Computed values

| Formula | Space group | System | Theory | Result |
|---|---|---|---|---|
| Bi2Zr3HfP2 | P3m1 | - | r2SCAN | cell volume per atom 21.8 Å3/atom |
| Ag4BaGe2 | Cmmm | - | r2SCAN | imaginary dielectric function ε2 (interband only) at 3 eV 8.7; imaginary dielectric function ε2 (interband only) at 5 eV 5.3 |
| Li2MgSiTe4 | I-42m | - | vdW-DF-cx | effective mass of electrons 0.34 m0 |
| Ca2LiNS | P4/mmm | - | r²SCAN shifted to the HSE06 gap | refractive index extrapolated to infinite wavelength 2.23; high-frequency dielectric constant 4.96; real part of the complex refractive index at 589 nm 2.42; long-wavelength birefringence 0.173; birefringence at 589 nm 0.299; absorption threshold for vertical transitions at α = 1 μm⁻¹ 2.16 eV |
| zirconium silicate (ZrSiO4) | I41/amd | neutral vacancy on the zirconium sublattice (VZr), Zr-rich | r2SCAN | formation energy before geometry optimization 20.99 eV; ΔM_tot 2 Bohr magnetons |
| TiAg2Cs2S4 | P42/mcm | - | vdW-DF-cx | heat of formation -1.07 eV/atom |
| GaAuTe2 | Ibam | temperature: 600, bands: hse06, carriers: electrons, doping: 19 | phonons at Γ and the response to a field (r²SCAN) | AMSET input static dielectric constant ε0 10.9; effective POP energy 24 meV |
| copper oxychloride (Cu2(OH)3Cl) | C2/m | - | r2SCAN | me* along b 1.3 m0; electron effective mass along a 3.4 m0; effective mass of electrons along the ab-plane normal 8.0 m0 |